First-principles data

When Mg2 Si2 Sr1 (I4/mmm) is calculated with r2SCAN, the average interband ε₂ between 800 and 2500 nm is 6.7.

We ran r2SCAN on Au1 Cu1 Rh1 Zn1 (F-43m) and found that its bulk resistivity at room temperature is 4 μΩ-cm.